Computed values

L12 ThRh₃ by SCAN => magnetic moment per formula unit 0.00 μB
super-tetragonal bismuth ferrite by HSE06 hybrid DFT => net moment per formula unit 0.00 μB
CoMn₃Ni₄ (P4/mmm) by DFT (PBEsol) (remark: not the ground state) => total spin moment 7.71 μB/formula unit
antiperovskite Mn₃ZnC (Pm3̄m) by DFT (PBE) => total spin moment 6.95 μB/formula unit
TiCr₃O₆ (R3) by DFT (PBE) (remark: another spin order may be lower) => magnetic moment 2.0 μB per formula unit
Ag₃FeV₂O₈ (C2/c) by r2SCAN+U => magnetic moment per formula unit 0.00 μB
NaSnP (R3̄m) by r2SCAN+rVV10 => magnetic moment per formula unit 0.00 μB
Ca₅Cu₄AuN₅ (P4₂/m) by r2SCAN meta-GGA => magnetic moment per formula unit 0.00 μB
CrGaNb₂O₈ (C2/m) by HSE06 hybrid DFT (remark: another spin order may be lower) => net moment per formula unit 3.0 μB
gamma′-TiCo₃ by r2SCAN meta-GGA => net magnetic moment 2.83 μB/formula unit
NaTbW₂O₈ (P2) by r2SCAN meta-GGA (remark: 4f moments left out) => net moment per formula unit 0.00 μB
LiTh2Te3 (P-3m1) by r2SCAN+rVV10 => total magnetic moment 0.00 μB/formula unit
Hg5CdTe2S4 (C2) by r2SCAN+rVV10 => magnetic moment 0.00 μB per formula unit
ZrVGe (P4/nmm) by DFT (PBE) => total spin moment per formula unit 0.00 μB
MnPt₂Sb (I4/mmm) by optB86b-vdW+SOC (remark: another spin order may be lower) => net magnetic moment 3.85 μB per formula unit
bismuth manganite (R3̄) by r2SCAN+U => total magnetic moment 4.0 μB/formula unit
Cs₂MnP₂Se₆ (P2₁/c) by r2SCAN+rVV10 => total spin moment 0.00 μB per formula unit
K₃ICl₄ (P3̄m1) by DFT (PBE) => total spin moment 0.00 μB per formula unit
Sr₂Mn₅Sb₄F₂ (P4̄m2) by r2SCAN meta-GGA (remark: the magnetic order is undecided) => total moment μ_tot 5.00 μB per formula unit
LiPH₃Cl (Pc) by r2SCAN+rVV10 => magnetic moment 0.00 μB/formula unit
CeCo₂P₂ (I4/mmm) by optB86b-vdW (remark: other calculations of this phase find no net moment) => total magnetic moment per formula unit 1.17 Bohr magnetons
CaOsO3 (Pnma) by r2SCAN meta-GGA (remark: the magnetic order is undecided) => total spin moment per formula unit 0.00 μB
beta-strontium disilicide (I4₁/amd) by r2SCAN meta-GGA => total magnetic moment per formula unit 0.00 μB
CeIr₃B₂ (P6/mmm) by DFT (PBE) => total magnetic moment 0.45 μB/formula unit